DFT results

According to DFT-r2SCAN, BaPt2O4 in I41/a has a plasma frequency of 1.85 eV, a rms Fermi velocity of 2.07 ×10⁵ m/s, a resistivity times mean free path of 31.5 ×10⁻¹⁶ Ω m², a lowest plasma frequency of 1.73 eV, a highest plasma frequency of 2.07 eV and a resistivity times mean free path along best axis of 26.7 ×10⁻¹⁶ Ω m².
According to r2SCAN+rVV10, the radium strontium arsenide RaSrAs6 in Cm, monoclinic has a plasma frequency of 0.75 eV, a rms Fermi velocity of 3.11 ×10⁵ m/s, a resistivity times mean free path of 291 ×10⁻¹⁶ Ω m², a lowest plasma frequency of 0.39 eV, a highest plasma frequency of 1.07 eV and a resistivity times mean free path along best axis of 154 ×10⁻¹⁶ Ω m².
At the DFT-r2SCAN level, YHfGe in I4/mmm shows a plasma frequency of 3.35 eV, a rms Fermi velocity of 3.92 ×10⁵ m/s, a resistivity times mean free path of 18.4 ×10⁻¹⁶ Ω m², a lowest plasma frequency of 2.62 eV, a highest plasma frequency of 3.66 eV and a resistivity times mean free path along best axis of 15.5 ×10⁻¹⁶ Ω m².
According to DFT-r2SCAN, the scandium manganese silicide ScMn4Si2 in P42/mnm, tetragonal has a plasma frequency of 2.06 eV, a rms Fermi velocity of 2.00 ×10⁵ m/s, a resistivity times mean free path of 25.4 ×10⁻¹⁶ Ω m², a lowest plasma frequency of 1.55 eV, a highest plasma frequency of 2.83 eV and a resistivity times mean free path along best axis of 14.4 ×10⁻¹⁶ Ω m².